Calculated properties

r²SCAN+U gives EuBaI$_{2}$F$_{2}$ in P4mm an average on-site plus induced spin moment μ$_{s}$ per Eu of 6.98 μB. DFT-r2SCAN gives Ag$_{2}$PtBa$_{8}$ in C2/m an E$_{hull}$ of 29 meV atom⁻¹, an E$_{coh}$ per atom of 2.80 eV atom⁻¹, a theoretical density of 4.50 g/cc and an E$_{form}$ (SOC) of -0.267 eV atom⁻¹. DFT-r2SCAN predicts that RhRu$_{2}$Zr$_{3}$ in P4/mmm has a bulk elastic modulus of 187 GPa. HSE06 + SOC gives the GaAs/GeSn (Sn content 6.25%) heterojunction, pseudomorphic on GaAs(110) a hole barrier from GaAs into Ge$_{0.9375}$Sn$_{0.0625}$ of -0.725 eV, a calculated band gap E$_{g}$ of GaAs of 1.304 eV and a calculated band gap E$_{g}$ of Ge$_{0.9375}$Sn$_{0.0625}$ of 0.483 eV. DFT-r2SCAN predicts that CoAsTe in P2$_{1}$/c has a cobalt 3d density of states at the Fermi energy per eV per cobalt atom of 0.20, an arsenic 4s density of states at the Fermi energy per eV per arsenic atom of 0.019, an arsenic 4p density of states at the Fermi energy per eV per arsenic atom of 0.057, a tellurium 5s density of states at the Fermi energy per eV per tellurium atom of 0.014 and a tellurium 5p density of states at the Fermi energy per eV per tellurium atom of 0.066. DFT-r2SCAN gives α-MgCl$_{2}$ in R$\bar{3}$m (treated as non-magnetic) a ΔH$_{f}$ of -2.16 eV atom⁻¹. When MgCl2 (CdCl2 type, R-3m) is measured, the formation enthalpy is -640 kJ/mol (298 K). r²SCAN+U predicts that MoU$_{3}$K$_{4}$O$_{12}$ in I4/mmm has an electric field gradient (EFG) V$_{zz}$ at potassium nuclei of -0.74 ×10²¹ V/m², an asymmetry parameter of the electric field gradient at K of 0.10, a size of the K NMR quadrupolar coupling C$_{Q}$ of 1.08 MHz, a position of the highest-frequency peak in the potassium NQR spectrum of 0.540 MHz, an electric field gradient (EFG) V$_{zz}$ at molybdenum nuclei of -3.23 ×10²¹ V/m² and an asymmetry parameter of the electric field gradient at Mo of 0.00. DFT-r2SCAN predicts that NiPd3Cu4 in Immm has a ΔH$_{f}$ of -0.01 eV atom⁻¹. DFT-r2SCAN gives V$_{3}$MnCa$_{2}$O$_{6}$ in C2/m a magnetization allowing for noncollinear spins of 0.03 T and a net moment per magnetic atom from an unconstrained noncollinear calculation of 0.08 μB. r²SCAN + SOC predicts that holes in the valence band of Be$_{3}$ZnSe$_{4}$ in P$\bar{4}$3m has a 900 K Seebeck coefficient when doped to 1e+18 carriers per cubic centimeter of 680 μV/K, a 900 K Seebeck coefficient when doped to 1e+19 carriers per cubic centimeter of 482 μV/K, a 900 K Seebeck coefficient when doped to 1e+20 carriers per cubic centimeter of 290 μV/K and a 900 K Seebeck coefficient when doped to 1e+21 carriers per cubic centimeter of 133 μV/K. DFT-r2SCAN predicts that AlInSr$_{2}$ in P4/mmm has a n(In 5s) per atom summed over filled states of 1.6, a centroid of the occupied In 5s PDOS (E$_{F}$ = 0) of -5.18 eV, a n(In 5p) per atom summed over filled states of 2.7, a centroid of the occupied In 5p PDOS (E$_{F}$ = 0) of -1.21 eV, a n(Al 3p) per atom summed over filled states of 2.6 and a centroid of the occupied Al 3p PDOS (E$_{F}$ = 0) of -1.15 eV. r²SCAN+rVV10 with HSE06 band edges predicts that Se on Cd's site in Mg2Cd3Se5 in I-4m2 (site 2a at 0 0 0, in the growth that favours it most) (remark: further charges may be stable) has a defect formation energy at mid-gap of 1.70 eV.